Simulation summary

RhSnIrO6 (P42nm) | r²SCAN | volume dependence of the magnetic moment, ∂ln m/∂ln V: 1.09 | bulk modulus: 240 GPa
cubic ScCoNiSn (F4̄3m, no. 216) | r²SCAN | volume dependence of the magnetic moment, ∂ln m/∂ln V: 0.77 | bulk modulus: 133 GPa
Co4IrS8 (C2/m) | r²SCAN | volume dependence of the magnetic moment, ∂ln m/∂ln V: 0.49 | bulk modulus: 96.5 GPa
orthorhombic TiVRh (Cmmm, no. 65) | r²SCAN | volume dependence of the magnetic moment, ∂ln m/∂ln V: 4.33 | bulk modulus: 168 GPa
tetragonal TiIr₄Al₅ (P4/mmm, no. 123) | r²SCAN | volume dependence of the magnetic moment, ∂ln m/∂ln V: 6.83 | bulk modulus: 192 GPa
cubic ScCoIrGa (F4̄3m, no. 216) | r²SCAN | volume dependence of the magnetic moment, ∂ln m/∂ln V: 3.68 | bulk modulus: 154 GPa
monoclinic Mn₁₆SiC₄ (C2/m, no. 12) | r²SCAN | volume dependence of the magnetic moment, ∂ln m/∂ln V: 1.23 | bulk modulus: 108 GPa
monoclinic HfTi₄Rh (C2/m, no. 12) | r²SCAN | volume dependence of the magnetic moment, ∂ln m/∂ln V: 3.36 | bulk modulus: 133 GPa